Calculated properties

DFT (r2SCAN) predicts that LiV4O5 (space group No. 87) has a density ρ of 5.19 g/cc, an E_hull (compound itself excluded from the hull) of -5 meV atom⁻¹, a cohesive energy (E_coh) of 5.83 eV/atom and a DOS at E_F of 0.22 per eV per atom.